DFT results

| Crystal | Space group | Functional | Result |
|---|---|---|---|
| TiCrCN | Pmmm | PBEsol | unit-cell volume 36.53 Å³; number of formula units Z 1 |
| Cu3Pt9B5 | P-62m | r2SCAN | unit cell volume (17 atoms) 209.1 Å³ |
| Zr8C2N | C2/m | r2SCAN | unit cell volume (Z = 2) 401.7 Å³ |
| InAlSb2 | P3m1 | r2SCAN+D3(BJ) | unit cell volume (4 atoms) 127.1 Å³; volume per atom 31.76 Å³ |
| SnScAl2 | P4/mmm | SOGGA | volume of the conventional unit cell (4 atoms) 75.00 Å³ |
| C15H17ClO | P21 | r2SCAN+rVV10 | cell volume (Z = 2) 615.4 Å³; volume per atom 9.050 Å³ |
| NiTi2N | Cmcm | r2SCAN | cell volume V (Z = 4) 185.4 Å³ |
| Bi4Mn2MgCa | Pmm2 | PBEsol | cell volume V (Z = 1) 199.4 Å³ |
| Al2Cr | I4/mmm | r2SCAN | unit cell volume 84.66 Å³; number of atoms in the cell 6 |
| TaCrMg2N4 | P2/m | r2SCAN | volume of the unit cell 79.88 Å³; number of formula units Z 1; volume per atom 9.985 Å³ |
| Cd4SbAsI2 | I-4 | SCAN+rVV10 | volume of the conventional unit cell (16 atoms) 559.0 Å³ |
| YbRu2Ge2 | I4/mmm | r2SCAN | unit-cell volume (10 atoms) 177.0 Å³ |
| SiGeN2O | P21 | PBEsol | unit cell volume 128.9 Å³; number of atoms in the cell 10 |
| Ag2PbSe2 | P-3m1 | r2SCAN | volume of the unit cell 123.2 Å³; number of formula units Z 1; volume per atom 24.64 Å³ |
| AgCaSCl | R-3m | PET-OMat-S+D3(BJ) (machine-learned potential) | cell volume V (hexagonal axes, 24 atoms) 544.0 Å³; volume per atom 22.67 Å³ |
| Cu2Ga2SeTe3 | C2 | PET-OMat-S (machine-learned potential) | cell volume V 427.7 Å³; number of formula units Z 2 |
| InBi | Immm | MACE-MPA-0 (machine-learned potential) | volume of the unit cell (4 atoms) 122.4 Å³ |
| Co2FeTe4 | C2/m | MACE-MPA-0 (machine-learned potential) | unit cell volume (Z = 2) 282.3 Å³ |
| TaAu2Te4 | I-42m | r2SCAN+rVV10 | unit-cell volume (14 atoms) 434.0 Å³ |
| Hg12Mg3CuS16 | I-43m | r2SCAN+rVV10 | unit cell volume 1557 Å³; number of formula units Z 2 |
| Cd4GeSe6 | Cc | r2SCAN+rVV10 | unit cell volume (Z = 4) 1162 Å³ |
| KCs4GeAs3 | Pnma | HSE06 | conventional cell volume (Z = 4) 1399 Å³ |
| VGa2PO8 | P-4 | HSE06 | cell volume (12 atoms) 208.4 Å³; volume per atom 17.37 Å³ |
| AuF3 | I4/mcm | r2SCAN+rVV10 | conventional cell volume (16 atoms) 289.1 Å³; volume per atom 18.07 Å³ |
| TiV2Se6 | C2/m | rVV10 | conventional cell volume 394.8 Å³; number of atoms in the cell 18 |
| ordered AlAs0.5Sb0.5 | Pmm2 | r2SCAN | conventional cell volume 312.2 Å³; number of atoms in the cell 12 |
| In2NP | R3m | LDA | unit cell volume (hexagonal axes, 12 atoms) 237.5 Å³ |
| In15MoAs16 | Fmm2 | HSEsol | unit-cell volume (Z = 4) 3521 Å³; volume per atom 27.51 Å³ |
| AlW | Fd-3m | mBEEF | volume of the conventional unit cell (Z = 8) 235.4 Å³; volume per atom 14.71 Å³ |
| PdLaGeSi2 | I4mm | r2SCAN | unit cell volume (10 atoms) 190.8 Å³ |
| cobalt | Fm-3m | LDA | unit cell volume (4 atoms) 40.22 Å³; volume per atom 10.05 Å³ |
| NiSbSn | R-3m | PBEsol | unit cell volume (hexagonal axes) 368.2 Å³; number of formula units Z 6 |